First-principles data

[DFT (r2SCAN)] ScZr3Sb2(1 1 0) in P4mm: γ_surf = 1.39 J/m2
[r²SCAN+U] BaMn2F6(11-20) in P-31m, outermost layer 2 F, subsurface F: γ_surf = 0.53 J/m2
[DFT (PBEsol)] TlPaO3(1 0 0) in Pm-3m: γ_surf = 0.75 J/m2
[DFT (r2SCAN)] Fe3Co2Pd in P4/mmm, (110) surface, 3.8 Å film: γ_surf = 2.22 J/m2
[hybrid DFT (HSE06)] Rh4Pt5Zn(1 1 0) in P4/mmm, 5.8 Å film (remark: doubtful: it includes the strain energy of another functional's geometry): γ_surf = 2.19 J/m2
[DFT (r2SCAN)] ZrAgZn(1 0 7) in I4mm: γ_surf = 1.43 J/m2
[DFT (r2SCAN)] ε-FeSi(2 0 1) in P2_13: γ_surf = 2.13 J/m2
[DFT (r2SCAN)] Ru5Pt(11-20) in P-6m2, 4.1 Å film: γ_surf = 3.09 J/m2
[DFT (r2SCAN)] HfSnO3(21-31) in R3m: γ_surf = 0.97 J/m2
[r²SCAN+rVV10] B4AsP3(10-10) in P6_3mc: γ_surf = 1.63 J/m2
[DFT (r2SCAN)] Tb2Ir2Be in C2/c, (101) surface: γ_surf = 1.44 J/m2
[r²SCAN+rVV10] HfGeS3 in Pnma, (101) surface: γ_surf = 0.22 J/m2
[DFT (r2SCAN)] NbAs(21-30) in P-6m2: γ_surf = 2.11 J/m2
[SevenNet-l3i5 (machine-learned potential)] Pt(0 0 1) in Fm-3m, 9.8 Å film: γ_surf = 1.56 J/m2; vs experimental value: Pt (Fm-3m): mean surface energy 2.28 J/m² (solid at melting point)
[DFT (r2SCAN)] ideal beta-cristobalite SiO2(1 1 1), outermost layer a half layer of O, subsurface Si: γ_surf = 1.86 J/m2; vs experimental value: SiO2 (amorphous, fused silica): mean surface energy 0.3 J/m² (approximate, solid-vapour)
[DFT (r2SCAN)] Ba2TlPCl2(11-20) in P-6m2, 8.9 Å film: γ_surf = 0.40 J/m2
[DFT (r2SCAN)] CsHg(0 0 1) in P-1, outermost layer Hg, subsurface Cs: γ_surf = 0.26 J/m2
[DFT (r2SCAN)] CaScGaSiO6 in P21/c, (011) surface: γ_surf = 1.30 J/m2
[PET-OMat-S (machine-learned potential)] Co3Zn(11-20) in P-6m2, 6.3 Å film: γ_surf = 1.99 J/m2
[DFT (r2SCAN)] LiCaNdF6(20-21) in P3: γ_surf = 0.77 J/m2
[DFT (r2SCAN)] NbRh in Pmma, (001) surface, ending in Nb over 2 Rh: γ_surf = 2.40 J/m2
[DFT (r2SCAN)] Ba3Ir in Pnma, (031) surface: γ_surf = 0.28 J/m2
[r²SCAN+rVV10] ScNbNi2Sn2(10-14) in R3m, no spin (remark: may be polar): γ_surf = 2.14 J/m2
[r²SCAN+rVV10] SrPtIn4(0 2 1) in Cmcm: γ_surf = 1.01 J/m2
[DFT (r2SCAN)] CuSbS(0 1 0) in Pnma, 4.0 Å film: γ_surf = 0.37 J/m2
[DFT (r2SCAN)] Ag2RuF8(1 0 0) in C2/m, outermost layer F, subsurface Ag: γ_surf = 0.18 J/m2
[DFT (r2SCAN)] Ti5Al2C3 MAX phase(10-11): γ_surf = 2.31 J/m2
[hybrid DFT (HSE06)] Au3Ag2Zn2 in C2/m, (001) surface, 18.9 Å film (remark: doubtful: it includes the strain energy of another functional's geometry): γ_surf = 1.18 J/m2
[DFT (LDA)] YNiGe2(0 0 1) in Cmcm, 8.3 Å film (remark: doubtful: it includes the strain energy of another functional's geometry): γ_surf = 1.36 J/m2
[DFT (r2SCAN)] Ca2PdAuAl4(1 0 0) in Amm2, outermost layer a half layer of CaAu, subsurface Al: γ_surf = 1.38 J/m2
[DFT (r2SCAN)] HfMn3(11-22) in P3m1: γ_surf = 1.99 J/m2
[DFT (r2SCAN)] Lu3Ni2Ga4 in P-6, (21-30) surface, no spin: γ_surf = 1.58 J/m2